DFT results

[DFT-r2SCAN] Ca3In2Sn in Cmmm: electronic density of states at the Fermi level N(EF) = 0.26 per eV per atom
[DFT-r2SCAN] MgNiSn in Pnma: electronic density of states at the Fermi level N(EF) = 0.40 per eV per atom
[DFT-r2SCAN] Zr3Ni2Si3 in Cmcm: electronic density of states at the Fermi level N(EF) = 0.43 per eV per atom
[DFT-r2SCAN] YRhGaAl4 in P4/mmm: electronic density of states at the Fermi level N(EF) = 0.25 per eV per atom
[DFT-r2SCAN] TiFePd2 in P4/mmm: electronic density of states at the Fermi level N(EF) = 0.49 per eV per atom
[DFT-r2SCAN] CaY2Mg in P4mm: electronic density of states at the Fermi level N(EF) = 0.85 per eV per atom
[DFT-r2SCAN] Ca2AgGa in Fm-3m: electronic density of states at the Fermi level N(EF) = 0.60 per eV per atom
[DFT-r2SCAN] Sr3GaAlGe2 in Imm2: electronic density of states at the Fermi level N(EF) = 0.26 per eV per atom
[DFT-r2SCAN] Hf5AuSb3 in P63/mcm: electronic density of states at the Fermi level N(EF) = 0.37 per eV per atom
[r2SCAN+rVV10] Ba4InN in Cmcm: electronic density of states at the Fermi level N(EF) = 0.62 per eV per atom
[DFT-r2SCAN] Y5ZrP6 in C2/m: electronic density of states at the Fermi level N(EF) = 0.17 per eV per atom
[DFT-r2SCAN] Ca2ZnGe3 in P63/mmc: electronic density of states at the Fermi level N(EF) = 0.11 per eV per atom
[DFT-r2SCAN] La2NiIn10 in I4/mmm: electronic density of states at the Fermi level N(EF) = 0.26 per eV per atom
[DFT-r2SCAN] Mg7ZnIn12 in P-1: electronic density of states at the Fermi level N(EF) = 0.41 per eV per atom
[DFT-r2SCAN] MgNi4Zn5 in P4/mmm: electronic density of states at the Fermi level N(EF) = 0.41 per eV per atom
[DFT-r2SCAN] Hf3NiP2 in Pnma: electronic density of states at the Fermi level N(EF) = 0.44 per eV per atom